formula, source, unit cell volume [Å³]
"Cu2FeSnS4 (stannite, I-42m, 16 atoms per cell, 300 K)", measured, 319.7
"K2TcH9 (hexagonal, K2ReH9 type, P-62m, Z = 3, single crystal)", measured, 447.5